Computed values

Q: What does r2SCAN give for a (001) slab of Fe2LaP2 [I4/mmm, #139] (terminated by a half layer of La, with P beneath)?
A: The electron work function is 2.62 eV.

Q: What does r²SCAN+rVV10 give for WMoTe2Se2 [P-6m2]?
A: The in-plane (ab) hole effective mass is 0.55 m0 and the hole effective mass along the c axis is 8.7 m0.

Task: estimate the r2SCAN result for Ti2PtAl [Immm].
Answer: formation energy -0.77 eV/atom

Task: estimate the r2SCAN result for Rh9LaBa2 [R-3m, #166].
Answer: energy width ΔE of the hyperbolic window 0.00 eV and interband ε2 averaged over 800–2500 nm 52

Q: What does r2SCAN give for Mg2Pd2Zn3 [C2/m]?
A: The zz component of the Mg electric-field-gradient tensor in its principal axis system is -1.19 ×10²¹ V/m², the quadrupole asymmetry parameter for magnesium is 0.53, the absolute value of the nuclear quadrupole coupling constant of magnesium is 5.74 MHz, the max. NQR freq. (Mg) is 1.64 MHz, the zz component of the Pd electric-field-gradient tensor in its principal axis system is 6.27 ×10²¹ V/m² and the quadrupole asymmetry parameter for palladium is 0.43.

Task: estimate the r2SCAN result for RuMg2Li3O6 [C2/m, #12].
Answer: electron DOS mass mde 11 m0, effective density of states for electrons at T = 300 K 9.5e+20 cm^-3, energy distance to the next-lowest conduction band with the same spin orientation 0.01 eV, hole effective mass 3.2 m0, mh* (DOS) 3.4 m0 and valence band effective density of states Nv at 300 K 1.6e+20 cm^-3

Task: estimate the HSE06 result for Np3CeCs3S8 [R-3m, #166].
Answer: calculated E_gap 0.00 eV

Q: What does r²SCAN with HSE06 band edges give for a Ge vacancy defect in Al4GeO8 [C2/m, #12] (remark: further charges may be stable)?
A: The emission FWHM at 300 K for electron capture in charge state -1 is 0.56 eV.

Q: What does RPA+ on r²SCAN's orbitals give for diffusion of interstitial Mn in zincblende zinc selenide (q=+2, unpaired electrons: 5) (remark: this method missed its lab check)?
A: The migration energy Em for 3D transport is 0.75 eV.

Q: What does r2SCAN give for MoVTiSe4 [Cm, #8]?
A: The volume is 19.1 A^3/atom.

Q: What does RPBE give for a (310) slab of CuNi3O [Pm-3m, #221]?
A: The H adsorption energy (RPBE) is -0.63 eV, the S adsorption energy (RPBE) is -2.24 eV and the hydrogen adsorption energy minus sulfur adsorption energy calculated with the RPBE functional is 1.61 eV.

Q: What does r2SCAN give for Ru2Ba2Ge2C [C2/m, #12]?
A: The absolute value of the nuclear quadrupole coupling constant of ruthenium is 43.1 MHz, the max. NQR freq. (Ru) is 11.7 MHz, the zz component of the Ge electric-field-gradient tensor in its principal axis system is 6.99 ×10²¹ V/m², the quadrupole asymmetry parameter for germanium is 0.58, the absolute value of the nuclear quadrupole coupling constant of germanium is 33.1 MHz and the max. NQR freq. (Ge) is 5.37 MHz.